DFT results

Task: estimate the r2SCAN, quasi-harmonic to first order, at constant pressure, with the electrons' part, if any result for ScWMo2 (P4/nmm).
Answer: C_P (r²SCAN, T = 300 K) 94.8 J/(mol K)

Q: What does PBEsol+DMFT give for V2Mn (I4/mmm)?
A: The γ is 4.134 mJ/(mol K²).

Q: What does PBEsol+DMFT at 600 K with a fixed double counting give for Ti6N (R-3) (double counting: fixed, bands: pbesol, kelvin: 600)?
A: The magnetic-ion share of the DMFT DOS at the gap edge where that share is smaller (0 if gapless or if a wide band sets the gap) is 0.00 % and the electronic heat capacity coefficient by DMFT is 18.2 mJ/(mol K²).

Q: What does PBEsol+DMFT give for TaCrNb2C4 (C2/m)?
A: The γ is 21.456 mJ/(mol K²).